Calculated properties

* Mo3Fe (Pm-3n), double counting: fixed, bands: r2scan, kelvin: 600: r2SCAN+DMFT at 600 K with a fixed double counting, paramagnetic energy gap from paramagnetic DMFT 0.0 eV
* Ti$_2$ZnSe$_4$ (Fd$\bar{3}$m): r2SCAN closest Zn–Se contact distance 2.43 Å, closest Ti–Se contact distance 2.61 Å